Computed values

## Ag10Si4O13 (P-1), As on Si's site, site 2i at 0.07 0.97 0.25, in equilibrium with the phases into which the crystal would decompose
r2SCAN with HSE06 band edges results
defect formation energy E^f for a mid-gap Fermi level: 0.40 eV

## monoclinic Dy2O3 (C2/m), F on O's site, site 4i at 0.03 0 0.66, in the growth that favours it most
r2SCAN with HSE06 band edges results
remark: further charges may be stable
defect formation energy E^f for a mid-gap Fermi level: -1.23 eV

## Ir₂S₃ (iridium sesquisulfide) (Pbcn), Hᵢ, growth conditions most conducive to defect formation
r2SCAN with HSE06 band edges results
remark: further charges may be stable
defect formation energy E^f for a mid-gap Fermi level: 2.25 eV

## 1T-titanium(IV) sulfide, Ta_Ti, growth conditions most conducive to defect formation
r2SCAN+rVV10 with HSE06 band edges results
defect formation energy E^f for a mid-gap Fermi level: -0.09 eV

## MgCdSe2 (R3m), Li on Mg's site, in the growth that favours it most
r2SCAN+rVV10 with HSE06 band edges results
remark: further charges may be stable
defect formation energy E^f for a mid-gap Fermi level: 0.30 eV

## HgCd₂Se₃ (Cc), Va_Se, 4a site, fractional coordinates 0.37, 0.42, 0.12, growth limit where the defect forms most readily
r2SCAN+rVV10 with HSE06 band edges results
remark: further charges may be stable
defect formation energy E^f for a mid-gap Fermi level: 1.17 eV

## 2H-molybdenum ditelluride (P6₃/mmc), Moᵢ, growth conditions most conducive to defect formation
r2SCAN+rVV10 with HSE06 band edges results
defect formation energy E^f for a mid-gap Fermi level: 2.88 eV

## RbLuO₂ (R3̄m), Hᵢ, growth conditions most conducive to defect formation
r2SCAN with HSE06 band edges results
defect formation energy E^f for a mid-gap Fermi level: 1.34 eV

## Ag3BiO3 (I41), Sr on Ag's site, site 8b at 0.03 0.59 0.12, in equilibrium with the phases into which the crystal would decompose
r2SCAN with HSE06 band edges results
remark: further charges may be stable
defect formation energy E^f for a mid-gap Fermi level: 1.68 eV

## Na₄CdU₃N₈ (R3̄m), Mg_Na, Wyckoff position 3a at (0, 0, 0), chemical potentials set by the host's decomposition phases
r2SCAN with HSE06 band edges results
remark: further charges may be stable
defect formation energy E^f for a mid-gap Fermi level: 0.29 eV

## Sm₃Au₃Bi₄ (I4̄3d), Va_Au, growth conditions most conducive to defect formation
r2SCAN+rVV10 with HSE06 band edges results
defect formation energy E^f for a mid-gap Fermi level: 0.45 eV

## B8 magnesium telluride, Co_Mg, growth conditions most conducive to defect formation
r2SCAN+rVV10 with HSE06 band edges results
defect formation energy E^f for a mid-gap Fermi level: 0.92 eV